{"compound": "ScGa3Al2", "space_group": "Cmmm", "method": "r2SCAN meta-GGA", "free-carrier plasma frequency [eV]": 5.51, "Fermi-surface rms average of vF [×10⁵ m/s]": 8.15, "product of resistivity and mean free path [×10⁻¹⁶ Ω m²]": 14.3, "smallest principal plasma frequency [eV]": 5.06, "largest intraband plasma frequency [eV]": 6.04, "resistivity scaling figure of merit ρλ for the best axis [×10⁻¹⁶ Ω m²]": 12.7}
{"compound": "FeGe2O4", "space_group": "Imma", "method": "r2SCAN+U", "hole effective mass along [001] [m_e]": 1.2, "hole effective mass along the a axis [m_e]": 2.6, "hole effective mass along [010] [m_e]": 3.5}
{"compound": "YNi4Zn", "space_group": "Cmmm", "method": "r2SCAN meta-GGA", "imaginary part of the interband dielectric function at 0.5 eV": 72, "imaginary part of the interband dielectric function at 0.75 eV": 62, "imaginary part of the interband dielectric function at 1 eV": 39, "imaginary part of the interband dielectric function at 1.25 eV": 31, "imaginary part of the interband dielectric function at 1.5 eV": 25, "imaginary part of the interband dielectric function at 2 eV": 21}
{"compound": "In3AuP4", "space_group": "I-42m", "method": "HSE06 hybrid DFT", "formation energy from the elements [eV/atom]": -0.04}
{"compound": "Ti3NbV2(PO4)6", "space_group": "R3", "method": "r2SCAN+U", "second-order elastic constant C15 [GPa]": 1.3}
{"compound": "ZrNiAl-type ErPdAl", "method": "r2SCAN meta-GGA", "second-order elastic constant C11 [GPa]": 146, "second-order elastic constant C12 [GPa]": 72.3, "second-order elastic constant C13 [GPa]": 100, "second-order elastic constant C33 [GPa]": 129, "second-order elastic constant C44 [GPa]": 54.9}
{"compound": "VSb2", "space_group": "I4/mcm", "method": "WC", "D(E) averaged from about 0.2 eV below to about 0.2 eV above EF [states/eV per atom]": 0.872}
{"compound": "CdSnO3", "space_group": "P21/m", "system": "-1.5% uniaxial strain along [010]", "experiment": "unstrained CdSnO3 (perovskite): band gap 3.0 eV", "method": "HSE06 hybrid DFT", "calculated band gap [eV]": 2.44}